Computed values

CsCrBr3 (space group C2/c) by r2SCAN+U+rVV10 → unit cell volume 631.0 Å³, number of atoms in the cell 20
cubic BaZrO3 (space group Pm-3m) by DFT-r2SCAN → unit cell volume 74.36 Å³, number of atoms in the cell 5
Mn₂BaSb₂ (space group I4/mmm, tetragonal) by DFT-PBEsol → unit cell volume (10 atoms) 253.0 Å³
V4Co2Ni3Si3 (space group Amm2) by DFT-r2SCAN → unit cell volume 280.6 Å³, number of atoms in the cell 24
Pt3Zn3Sn2 (space group Pmm2) by MACE-MPA-0 (machine-learned potential) → cell volume (8 atoms) 137.4 Å³, volume per atom 17.17 Å³
tantalum dioxybromide (TaO₂Br) (space group Cmcm, orthorhombic) by r2SCAN+rVV10 → cell volume (16 atoms) 273.6 Å³, volume per atom 17.10 Å³
Sn₂Pt₂NiLi (space group Cmmm, orthorhombic) by DFT-r2SCAN → cell volume V (12 atoms) 223.4 Å³
WTa₇ (space group C2/m, monoclinic) by DFT-r2SCAN → unit-cell volume 284.7 Å³, number of atoms in the cell 16, volume per atom 17.80 Å³